Calculated properties

formula & space group & functional & remark & result \\
\hline
copper gallium diselenide & P3m1 & OFR2 & - & unit cell volume (4 atoms) 86.72 Å³ \\
Sr-122 & Fmmm & DFT-PBEsol & - & unit cell volume (Z = 4) 347.2 Å³ \\
NiNb2O6 & Pbcn & PBE+D3 & D3 may have made this false & unit cell volume (36 atoms) 401.0 Å³; volume per atom 11.14 Å³ \\
AlB$_2$P$_2$Sb & P3m1 & PET-OMat-S+D3(BJ) (machine-learned potential) & - & unit cell volume (6 atoms) 98.89 Å³ \\
NiAl5 & P-3m1 & DFT (LDA) & - & unit cell volume 87.29 Å³; number of atoms in the cell 6; volume per atom 14.55 Å³ \\
LiAgCl2 & R-3m & SevenNet-0 (machine-learned potential) & - & unit cell volume (hexagonal axes) 281.7 Å³; number of formula units Z 3 \\
Cs$_2$AlBS$_4$ & Pmmn & r²SCAN+rVV10 & - & unit cell volume 445.0 Å³; number of formula units Z 2 \\
YRu3Si2 & P6/mmm & PET-OMat-S (machine-learned potential) & - & unit cell volume 97.02 Å³; number of formula units Z 1 \\
Ag$_3$Sb & Pmmn & DFT-PBEsol & - & unit cell volume (Z = 2) 149.0 Å³; volume per atom 18.63 Å³ \\
Zn2STe & R3m & DFT-PBE & - & unit cell volume (hexagonal axes) 299.3 Å³; number of atoms in the cell 12; volume per atom 24.94 Å³ \\
In$_2$GaP$_3$ & Imm2 & DFT-r2SCAN & - & unit cell volume (Z = 2) 285.4 Å³ \\
Sn$_4$SeS$_3$ & R3 & r²SCAN+rVV10 & - & unit cell volume (hexagonal axes) 629.3 Å³; number of formula units Z 3 \\
Na2BeI4 & Fddd & r²SCAN+rVV10 & - & unit cell volume (Z = 8) 1999 Å³; volume per atom 35.69 Å³ \\
AgNiAu3Sn & R3m & DFT-HSE06 & - & unit cell volume (hexagonal axes) 327.1 Å³; number of atoms in the cell 18 \\
Cu$_2$CdGeTe$_4$ & I-42m & DFT-HSE06 & - & unit cell volume (16 atoms) 462.3 Å³ \\
La$_2$Ir$_2$Ga & C2/c & DFT-r2SCAN & - & unit cell volume 444.2 Å³; number of formula units Z 4 \\
TiAl2 & Pmmn & DFT-r2SCAN & - & unit cell volume (6 atoms) 98.20 Å³; volume per atom 16.37 Å³ \\
ScInN$_2$ & P4/mmm & PET-OMat-S (machine-learned potential) & - & unit cell volume 49.31 Å³; number of formula units Z 1; volume per atom 12.33 Å³ \\
Na$_2$UTi$_2$Te$_6$ & C2/m & r²SCAN+rVV10 & - & unit cell volume (Z = 2) 661.8 Å³ \\
Cd$_6$SeS$_2$Te$_3$ & P31m & PET-OMat-S (machine-learned potential) & - & unit cell volume (Z = 1) 380.3 Å³ \\
ordered LaP$_{0.5}$Sb$_{0.5}$ & R-3m & DFT-HSE06 & - & unit cell volume (hexagonal axes, 12 atoms) 372.3 Å³ \\
Y$_3$LuAg$_2$O$_4$ & Amm2 & DFT-PBEsol & - & unit cell volume 348.1 Å³; number of atoms in the cell 20 \\
Sb3S2 & I4/mmm & r²SCAN+rVV10 & - & unit cell volume 240.0 Å³; number of atoms in the cell 10 \\
Ag$_3$CuAl$_4$ & P4/mmm & DFT-PBEsol & - & unit cell volume 123.5 Å³; number of formula units Z 1 \\
CsLa$_2$CuSe$_4$ & Cmcm & DFT-r2SCAN & - & unit cell volume (Z = 4) 976.6 Å³ \\
Cu$_2$AsO$_4$ & I4$_1$/amd & DFT-r2SCAN & - & unit cell volume (Z = 4) 317.2 Å³ \\
C$_{14}$H$_{14}$N$_6$O & Cc & r²SCAN+rVV10 & - & unit cell volume 1327 Å³; number of formula units Z 4 \\
OsOF$_3$ & Aem2 & DFT-r2SCAN & - & unit cell volume (Z = 4) 259.0 Å³; volume per atom 12.95 Å³ \\
BeCaPb2Ti & P4/nmm & DFT-PBE & - & unit cell volume (10 atoms) 236.1 Å³ \\
BaPbZr$_2$O$_6$ & P4/mmm & DFT-PBEsol & - & unit cell volume (Z = 1) 144.3 Å³ \\
C15 ZrV2 & Fd-3m & DFT-r2SCAN & - & unit cell volume (24 atoms) 393.6 Å³ \\
Mn$_{12}$Ge$_5$ & R32 & DFT-r2SCAN & - & unit cell volume (hexagonal axes, 51 atoms) 751.2 Å³ \\